With DFT-HSE06, we obtain for conduction electrons in DyCuOSe in P4/nmm, tetragonal a thermopower S with 1e+18 carriers/cm³ at 300 K of -320 uV/K, a thermopower S with 1e+19 carriers/cm³ at 300 K of -142 uV/K and a thermopower S with 1e+20 carriers/cm³ at 300 K of -40 uV/K.